* Rb2FeO4 [Pnma]: r2SCAN+U density 3.78 g/cm³
* a-Y<sub>0.64</sub>Hf<sub>0.36</sub>O<sub>1.68</sub>: r2SCAN+rVV10 (remark: a learned potential made the glass) density 6.71 g/cm³
* Cs<sub>2</sub>WOBr<sub>5</sub> [I4mm]: r²SCAN (remark: doubtful: a missing or small moment may come from starting with too little spin, or none) density 4.665 g/cm³, mean distance to the nearest neighbour 2.654 Å, lattice constant a 7.496 Å, lattice constant c 10.96 Å, mean distance from the W site to its first shell of neighbours 1.710 Å
* Ni2Pd5Sn [P4/mmm]: r²SCAN density 11.00 g/cm³, cohesive energy 4.34 eV/atom
* rhombohedral erbium oxyfluoride: r²SCAN density 8.91 g/cm³, energy above competing phases -23 meV/atom [measured: ErOF (phase not stated): density = 8.65 g/cm³]
* TiBi<sub>4</sub> [P4/mcc]: r2SCAN+rVV10 density 9.99 g/cm³, energy above competing phases 70 meV/atom, cohesive energy 3.05 eV/atom, states at Fermi level 0.67 per eV per atom
* a-Ag<sub>0.24</sub>Si<sub>0.26</sub>Te<sub>0.5</sub>: r2SCAN+rVV10 (remark: a learned potential made the glass) density 5.696 g/cm³, Young's modulus 33.302 GPa, mean coordination 3.963, mean bond length 2.708 Å, formation energy 0.041 eV/atom
* Mg<sub>2</sub>Ti<sub>7</sub>O<sub>15</sub> [P2<sub>1</sub>/m]: r²SCAN density 3.77 g/cm³, energy above competing phases -1 meV/atom, cohesive energy 6.55 eV/atom, states at Fermi level 0.17 per eV per atom
* ordered BiSb<sub>1.5</sub>P<sub>1.5</sub> [P-1]: r2SCAN+rVV10 density 6.37 g/cm³, cohesive energy 2.99 eV/atom, states at Fermi level 0.083 per eV per atom
* Hg<sub>2</sub>SnSe<sub>4</sub> [I-4]: r2SCAN+rVV10 density 7.05 g/cm³, energy above competing phases 12 meV/atom, cohesive energy 2.57 eV/atom [measured: density = 7.03 g/cm³ (thiogallate (defect chalcopyrite))]
* La4As3 [I4/mmm]: r2SCAN+rVV10 density 6.33 g/cm³, energy above competing phases 20 meV/atom, cohesive energy 5.27 eV/atom, states at Fermi level 0.47 per eV per atom
* CoB<sub>31</sub>N<sub>32</sub> [C2]: r2SCAN+rVV10 density 2.42 g/cm³, cohesive energy 6.82 eV/atom